DFT (r2SCAN) run on Tl2Mn2SnS6 (C2/m) finished: Tl 6s contribution to N(EF) in states per eV per Tl atom = 0.040, Tl 6p contribution to N(EF) in states per eV per Tl atom = 0.093, Mn 3d contribution to N(EF) in states per eV per Mn atom = 0.54, Sn 5s contribution to N(EF) in states per eV per Sn atom = 0.009, Sn 5p contribution to N(EF) in states per eV per Sn atom = 0.025, S 3p contribution to N(EF) in states per eV per S atom = 0.38
DFT (r2SCAN) run on Ba4Au3Al (Pmm2, #25) finished: Ba 5d contribution to N(EF) in states per eV per Ba atom = 0.72, Au 5d contribution to N(EF) in states per eV per Au atom = 0.042, Al 3p contribution to N(EF) in states per eV per Al atom = 0.71
hybrid DFT (HSE06) run on Ba2Zn3As2O2 (I4/mmm, #139) finished: calculated energy band gap = 1.1 eV
r²SCAN+rVV10 run on CsPdTe (C2/m) finished: Cs-projected ⟨ωph⟩ = 53 cm⁻¹, Pd-projected ⟨ωph⟩ = 120 cm⁻¹, Te-projected ⟨ωph⟩ = 97 cm⁻¹
WC run on TiV3 (P4/mmm, #123) finished: density of states N(E) averaged over approximately EF ± 0.2 eV = 1.970 states/eV per atom, average band velocity magnitude at EF = 3.134 10⁵ m/s
r²SCAN with HSE06 band edges run on CsLiCN2 (P2/c), Cs vacancy, in the growth that favours it most (remark: further charges may be stable) finished: charge-state 0 formation energy (EF at the VB maximum) = 1.82 eV, charge-state -1 formation energy (EF at the VB maximum) = 2.56 eV
EAM (force field) run on Ag3Cu2 (P4mm, #99) finished: lowest optical-branch frequency at the BZ center (negative for an imaginary mode) = 40.21 cm⁻¹
r²SCANh run on LuZnGaO4 (P2/m) finished: calculated energy band gap = 3.6 eV
r²SCAN+rVV10 run on Ag2BiGeO5 (P2_1/c, #14) finished: largest site-resolved magnetic moment = 0.42 μB, μ_0M_s = 0.00 T, lowest energy among non-FM spin configurations, referenced to FM = -7 meV per magnetic atom
DFT (r2SCAN) run on ZrF4 (P2_1/c, #14) finished: formation energy = -4.0 eV per atom; vs measured: ZrF4 (monoclinic, C2/c): formation enthalpy -1911.3 kJ/mol (298 K)
r²SCAN+U run on NaMnMoF6 (P-31c, #163) finished: μ_0M_s = 0.75 T
DFT (r2SCAN) run on Nd2AlO3N (I4mm, #107) finished: largest longitudinal piezoelectric stress constant = 1.93 C/m², maximum longitudinal piezoelectric strain coefficient = 9.3 pC/N, max. shear d coefficient = 9.0 pC/N, magnitude of the hydrostatic piezoelectric coefficient dh = 2.8 pC/N, max. longitudinal piezo voltage constant g = 37.6 mV m/N, highest thickness coupling coefficient k_t² = 5.1 %
DFT (r2SCAN) run on Fe2RuZnN (P4/mmm, #123) finished: maximum local spin magnetic moment μ_spin within a sphere = 2.39 μB, stabilization energy of the best altermagnetic state over the best competing magnetic state = -187 meV per magnetic atom
HSE06, corrected for spin-orbit coupling run on double perovskite Ba2EuSbO6 finished: calculated energy band gap = 3.7 eV
DFT (r2SCAN) run on CsCu6O8 (Pmmm, #47) finished: formation energy = -0.8 eV per atom
DFT (r2SCAN) run on Na2BaAl4Si4O16 (Iba2) finished: Si–O nearest-neighbor distance = 1.61 Å, Al–O nearest-neighbor distance = 1.73 Å, Na–O nearest-neighbor distance = 2.37 Å, Ba–O nearest-neighbor distance = 2.75 Å
r²SCAN+U and HSE06 run on NiAsO3 (P1, #1) (remark: signs depend on the cell's orientation) finished: piezoelectric stress coefficient e21 = 0.09 C/m², piezoelectric stress coefficient e22 = 0.02 C/m², piezoelectric stress coefficient e23 = -0.42 C/m², piezoelectric stress coefficient e24 = -0.50 C/m², piezoelectric stress coefficient e25 = 0.32 C/m², piezoelectric stress coefficient e26 = 0.37 C/m²
DFT (r2SCAN) run on CuMgSbSe3 (P2_1/m, #11), antimony-121 Mössbauer spectra finished: δ(Sb) relative to InSb = -6.73 mm/s, Mössbauer quadrupole coupling of antimony = 6.79 mm/s, principal component of the electric field gradient at the antimony site = -15.5 ×10²¹ V/m², Sb quadrupolar asymmetry parameter ηQ = 0.23
r²SCAN+rVV10 with HSE06 band edges run on BaGa2Se4 (Cccm), Ba vacancy (remark: further charges may be stable) finished: no. of unpaired electrons for defect charge 0 = 0.00, no. of unpaired electrons for defect charge -1 = 1, no. of unpaired electrons for defect charge -2 = 0.00
r²SCAN with HSE06 band edges run on CdZn4Se4S (Imm2, #44), F_{S} finished: 300 K emission peak width (FWHM) for capture of a VBM hole by the -1 charge state = 0.43 eV
r²SCAN+SOC run on GeS (P2_1/m, #11) (remark: The undoped crystal's own electrons and holes change the coefficient by 10 μV/K or more up to 10¹⁹ per cm³ at 600 K and up to 10¹⁹ at 900 K, and the second set's often at heavier doping and lower temperature too. Those values hang on the gap, and on giving electrons and holes the same relaxation time. r2SCAN usually makes a gap too narrow. HSE06 gives these bands a gap of 0.47 eV) finished: thermopower S (undoped, T = 300 K) = 8 μV K⁻¹, thermopower S (undoped, T = 600 K) = 1 μV K⁻¹, thermopower S (undoped, T = 900 K) = -3 μV K⁻¹
r²SCAN+SOC run on Sr3SnTe4 (P4/mmm, #123), holes (remark: The undoped crystal's own electrons and holes change the coefficient by 10 μV/K or more up to 10¹⁸ per cm³ at 900 K, and the second set's often at heavier doping and lower temperature too. Those values hang on the gap, and on giving electrons and holes the same relaxation time. r2SCAN usually makes a gap too narrow. HSE06 gives these bands a gap of 1.06 eV) finished: largest ratio of power factor to scattering time at room temperature with a thermopower of at least 100 μV/K in magnitude = 8.6 ×10¹⁰ W/(m K² s), largest ratio of power factor to scattering time at 600 K with a thermopower of at least 100 μV/K in magnitude = 16 ×10¹⁰ W/(m K² s)
r²SCAN+rVV10 run on Pm-3m FeRh(110) on F-43m GaSb(110) finished: shortest nearest-neighbour distance across the interface = 2.47 Å, interface dipole (ID) = 0.46 eV
r²SCAN+U run on Ba3Ta2MoO9 (P-3m1, #164), for T = 600 K finished: median MFP of heat-carrying phonons = 15 nm, thermal-conductivity-weighted median phonon group velocity = 2.7 km/s, κ-weighted median phonon relaxation time = 5.4 ps